formula	symmetry	method	remark	result
Zn5CuPd4	P4/mmm	DFT (r2SCAN)	-	convex hull distance ΔE_hull 10 meV atom⁻¹; cohesive energy 3.25 eV/atom; total DOS at the Fermi energy 0.23 per eV per atom; bare electronic specific heat coefficient γ 5.5 mJ/(mol K²); ρ_calc 9.94 g/cc
Sc5In2Sb	I4/mcm	DFT (r2SCAN)	-	convex hull distance ΔE_hull 66 meV atom⁻¹; cohesive energy 4.02 eV/atom; total DOS at the Fermi energy 0.73 per eV per atom; bare electronic specific heat coefficient γ 13.68 mJ/(mol K²); ρ_calc 5.11 g/cc; DFT+SOC formation energy -0.592 eV/atom
SnPtZr6	Pm-3	DFT (r2SCAN)	-	convex hull distance ΔE_hull 22 meV atom⁻¹; cohesive energy 5.89 eV/atom; total DOS at the Fermi energy 1.08 per eV per atom; bare electronic specific heat coefficient γ 20.40 mJ/(mol K²); ρ_calc 8.47 g/cc; DFT+SOC formation energy -0.508 eV/atom
ZnCo6Zr5	Immm	DFT (r2SCAN)	-	convex hull distance ΔE_hull 30 meV atom⁻¹; cohesive energy 5.13 eV/atom; total DOS at the Fermi energy 0.38 per eV per atom; bare electronic specific heat coefficient γ 10.8 mJ/(mol K²); ρ_calc 7.73 g/cc
TbFeC2	Amm2	DFT (r2SCAN)	-	convex hull distance ΔE_hull 15 meV atom⁻¹; total DOS at the Fermi energy 0.03 per eV per atom; bare electronic specific heat coefficient γ 0.32 mJ/(mol K²); ρ_calc 7.92 g/cc; total moment (4f moments not included) 0.00 μB per formula unit
Al2Mg2Te2S3	P-3m1	r2SCAN+rVV10	-	isochoric heat capacity CV at T = 50 K 54.0 J/(mol K); isochoric heat capacity CV at T = 100 K 120.6 J/(mol K); isochoric heat capacity CV at T = 200 K 181.8 J/(mol K); isochoric heat capacity CV at T = 298 K 202.5 J/(mol K); isochoric heat capacity CV at T = 600 K 218.7 J/(mol K); isochoric heat capacity CV at T = 1000 K 222.3 J/(mol K)
a-Ge13Sb7Se80	-	r2SCAN+rVV10	a learned potential made the glass	vibrational contribution to the entropy at 300 K 5.16 k_B per atom; E_ZPE 25.6 meV atom⁻¹
Pt3PdFe6	P21/m	DFT (r2SCAN)	-	convex hull distance ΔE_hull 61 meV atom⁻¹; cohesive energy 5.10 eV/atom; total DOS at the Fermi energy 0.53 per eV per atom; bare electronic specific heat coefficient γ 12.5 mJ/(mol K²); ρ_calc 12.5 g/cc; DFT+SOC formation energy -0.180 eV/atom
chalcopyrite In0.5Al0.5As	I-42d	r2SCAN+rVV10	-	isochoric heat capacity CV at T = 50 K 14.2 J/(mol K); isochoric heat capacity CV at T = 100 K 28.4 J/(mol K); isochoric heat capacity CV at T = 200 K 41.4 J/(mol K); isochoric heat capacity CV at T = 298 K 45.6 J/(mol K); isochoric heat capacity CV at T = 600 K 48.8 J/(mol K); isochoric heat capacity CV at T = 1000 K 49.4 J/(mol K)
Sc2Te2Se	R-3m	r2SCAN+rVV10, harmonic	-	upper bound over lower bound of the lowest forbidden phonon frequency range (DFT-r2SCAN, 1 if there is none) 1.06; phonon zero-point energy computed with the r2SCAN functional 26.7 meV atom⁻¹; harmonic vibrational entropy at 298 K from r2SCAN 187.5 J/(mol K)
SnAu7Sr2	P-4m2	DFT (r2SCAN)	-	convex hull distance ΔE_hull 40 meV atom⁻¹; cohesive energy 3.60 eV/atom; total DOS at the Fermi energy 0.28 per eV per atom; bare electronic specific heat coefficient γ 6.6 mJ/(mol K²); ρ_calc 12 g/cc; DFT+SOC formation energy -0.515 eV/atom
HfCu2Si2	I4/mmm	DFT (r2SCAN)	-	convex hull distance ΔE_hull 21 meV atom⁻¹; cohesive energy 5.09 eV/atom; total DOS at the Fermi energy 0.21 per eV per atom; bare electronic specific heat coefficient γ 2.45 mJ/(mol K²); ρ_calc 8.57 g/cc; DFT+SOC formation energy -0.393 eV/atom